Simulation summary

| Crystal | Symmetry | Theory | Result |
|---|---|---|---|
| monoclinic titanium tantalum oxide Ti$_{2}$TaO$_{6}$ | C2/m, #12 | r2SCAN+U | conventional cell volume (18 atoms) 192.6 Å³ |
| cubic intermetallic CoCu$_{3}$Be$_{4}$ | Im-3m, #229 | r2SCAN meta-GGA | conventional cell volume 149.6 Å³; number of formula units Z 2; volume per atom 9.350 Å³ |
| thortveitite (Sc$_{2}$Si$_{2}$O$_{7}$) | C2/m, #12 | r2SCAN meta-GGA | conventional cell volume (Z = 2) 253.0 Å³; volume per atom 11.50 Å³ |
| tetragonal tungsten iron boride W$_{2}$FeB$_{2}$ | P4/mbm, #127 | OFR2 | conventional cell volume 103.6 Å³; number of formula units Z 2 |
| HfTiCr4 | P-3m1 | GGA-PBE | conventional cell volume (12 atoms) 169.7 Å³ |
| V3MoGe8 | Immm | PET-OMAD-S (machine-learned potential) | conventional cell volume 345.9 Å³; number of atoms in the cell 24; volume per atom 14.41 Å³ |
| ZnSc2Se4 | Fd-3m | PET-MAD-S 1.6 (machine-learned potential) | conventional cell volume (Z = 8) 1330 Å³ |
| hexagonal intermetallic Fe$_{2}$MnPt | P-6m2, #187 | PET-OMat-S (machine-learned potential) | conventional cell volume 50.98 Å³; number of atoms in the cell 4 |